Simulation summary

1. LaYPt (P4/nmm): r2SCAN 5d-projected local density of states at the Fermi level per eV per lanthanum atom 1.51, 4f-projected local density of states at the Fermi level per eV per lanthanum atom 0.097, 4d-projected local density of states at the Fermi level per eV per yttrium atom 0.92, 5d-projected local density of states at the Fermi level per eV per platinum atom 0.17
2. AlBa2Mg (Imm2, no. 44): r2SCAN (remark: metallic, and in good metals electrons carry most of the heat) B/G ratio 1.72, v_l 3.13 km s⁻¹, transverse sound velocity 1.79 km s⁻¹, mean sound velocity v_m 1.99 km s⁻¹, T_D 177 K, minimum phonon thermal conductivity 0.33 W/m·K
3. Sc4NbRh5 (P4/mmm): r2SCAN ε_1 at 633 nm -5.7, ε_2 at 633 nm 13
4. GaPt2Sr (R-3m, no. 166): r2SCAN ρ × λ (worst axis) 28.3 ×10⁻¹⁶ Ω m²
5. CuF2Sr2Te2 (P-4m2, no. 115): r2SCAN imaginary dielectric function ε_2 (interband only) at 0.5 eV 10, imaginary dielectric function ε_2 (interband only) at 0.75 eV 3.3, imaginary dielectric function ε_2 (interband only) at 1 eV 2.5, imaginary dielectric function ε_2 (interband only) at 1.25 eV 1.8, imaginary dielectric function ε_2 (interband only) at 1.5 eV 2.4, imaginary dielectric function ε_2 (interband only) at 2 eV 0.19
6. CMgSnY2 (P4/mmm, no. 123): r2SCAN elastic shear modulus 70.2 GPa, modulus of elasticity 165 GPa, Poisson ratio (ν) 0.17, ρ 5.16 g/cm^3, incompressibility K 84.4 GPa, universal anisotropic index 0.07
7. BeCu3O4 (P-43m, no. 215): PBEsol average DOS within approximately ±0.2 eV of the Fermi level 0.687 states/eV per atom
8. BaTb2ZnO5 (Pnma): r2SCAN single-axis rms displacement u_rms (Ba, 0 K) 0.038 Å, single-axis rms displacement u_rms (Tb, 0 K) 0.029 Å, single-axis rms displacement u_rms (Zn, 0 K) 0.039 Å, single-axis rms displacement u_rms (O, 0 K) 0.058 Å
9. LiPdO2 (P-1): HSE06 computed smallest direct band-gap energy E_g,dir 1.66 eV, computed band-gap energy (incl. SOC) 1.30 eV
10. CuAgAu6 (P4/mmm): r2SCAN 3d-projected local density of states at the Fermi level per eV per copper atom 0.074, 4d-projected local density of states at the Fermi level per eV per silver atom 0.035, 5d-projected local density of states at the Fermi level per eV per gold atom 0.095
11. Ca4H5N (Immm, no. 71): r2SCAN shifted to the HSE06 gap RI (long-wavelength limit) 1.95, high-frequency dielectric constant 3.80, index of refraction n for 589 nm light 2.05, double refraction at long wavelengths 0.028, birefringence Δn at 589 nm 0.045, energy at which direct absorption first reaches 1 per micrometre 3.06 eV
12. NbMoPd (P4/nmm), +2% biaxial strain in the (001) plane, other dimensions held: CHGNet 0.3.0 (machine-learned potential) lowest zone-center optical phonon frequency (negative if imaginary) 31.54 1/cm
13. Pd5Pt4Zn (Pmmm, no. 47): r2SCAN DOS at E_F 1.37 per eV per atom
14. B11 TiAg (P4/nmm): r2SCAN spectral reflectance R(λ) at 450 nm 47 %, spectral reflectance R(λ) at 550 nm 63 %, spectral reflectance R(λ) at 633 nm 65 %, spectral reflectance R(λ) at 650 nm 65 %
15. MgPd2 (Pnma, no. 62): r2SCAN+DMFT at 600 K with a fixed double counting, paramagnetic charge gap of the paramagnetic DMFT solution 0.0 eV, DMFT mass enhancement 1.00, Sommerfeld coefficient γ per formula unit from DMFT 1.1 mJ/(mol K²), largest equal-time local moment ⟨m_z²⟩^(1/2) from dynamical mean-field theory (DMFT) 0.39 μB, largest long-time local moment (z component, paramagnetic DMFT) 0.00 μB
16. ZnGa4As4S (R3m), Ga on Zn's site: r2SCAN with HSE06 band edges (remark: further charges may be stable) transition level ε(+1/−1) measured from the VBM 1.21 eV, transition level ε(+1/−1) measured down from the CBM 0.21 eV